- NbPt4Se8Te2 (P3m1): r2SCAN+D3(BJ) unit cell volume (15 atoms) 336.5 Å³
- Br6TiTl (R-3, No. 148): DFT-PBEsol volume of the conventional unit cell (hexagonal axes) 698.9 Å³, number of atoms in the cell 24
- As2ClLiO3 (P6mm, No. 183): r2SCAN+rVV10 unit cell volume (7 atoms) 111.8 Å³
- Ir2CuZn5 (I4/mmm): MACE-MPA-0 (machine-learned potential) cell volume (16 atoms) 220.2 Å³
- Cs2F12KMn3 (C2/c, No. 15): r2SCAN+U unit cell volume (72 atoms) 1196 Å³
- Pd6Pt3Ga (P21/m): DFT-r2SCAN cell volume V (Z = 2) 297.6 Å³, volume per atom 14.88 Å³
- Nb2Ru3 (R-3m, No. 166): PET-OMat-S (machine-learned potential) conventional cell volume (hexagonal axes, Z = 3) 234.2 Å³
- BaOSZn (Cmcm, No. 63): r2SCAN+rVV10 cell volume 307.4 Å³, number of atoms in the cell 16
- CdPrRbTe3 (Cmcm, No. 63): r2SCAN+rVV10 conventional cell volume (Z = 4) 887.3 Å³
- LiO3Pa (Cmcm, No. 63): DFT-r2SCAN unit cell volume 230.4 Å³, number of atoms in the cell 20, volume per atom 11.52 Å³
- Au2La4O (Fd-3m, No. 227): DFT-r2SCAN unit cell volume 2888 Å³, number of formula units Z 16, volume per atom 25.79 Å³
- Co4Pd4Pt (I4/mmm, No. 139): DFT-PBEsol cell volume 232.9 Å³, number of atoms in the cell 18, volume per atom 12.94 Å³
- tetragonal MgO6Sr2Te: r2SCAN+rVV10 unit-cell volume 245.6 Å³, number of formula units Z 2
- Cr2O8SbW (P2, No. 3): DFT-r2SCAN unit cell volume (12 atoms) 127.6 Å³, volume per atom 10.63 Å³
- As2S2Se2Sr (P1, No. 1): MS-PBEl volume of the conventional unit cell (7 atoms) 210.5 Å³
- S5SeSn2Ti (P3m1, No. 156): PBE+D3(BJ) unit cell volume 195.2 Å³, number of formula units Z 1
- MoS3 (P6_3, No. 173): DFT (LDA) unit cell volume (Z = 2) 155.6 Å³, volume per atom 19.45 Å³
- O6S2Sc6Se (P-31m, No. 162): DFT-r2SCAN unit-cell volume 208.3 Å³, number of formula units Z 1, volume per atom 13.89 Å³
- CdPb2SeSn2Te4 (Amm2, No. 38): DFT-PBEsol unit-cell volume 1216 Å³, number of atoms in the cell 40, volume per atom 30.39 Å³
- NiAs-type MgSe: r2SCAN+rVV10 volume of the unit cell (Z = 2) 81.12 Å³
- Ga3Zr2 (Fdd2, No. 43): DFT-r2SCAN unit cell volume 717.6 Å³, number of atoms in the cell 40, volume per atom 17.94 Å³
- In (R-3m): DFT (LDA) unit cell volume (hexagonal axes, 3 atoms) 74.82 Å³
- CaLaSn4 (F-43m): DFT-PBEsol volume of the unit cell (Z = 4) 667.3 Å³, volume per atom 27.80 Å³
- Al2NiPt (P4/mmm, No. 123): DFT (LDA) volume of the conventional unit cell 50.74 Å³, number of formula units Z 1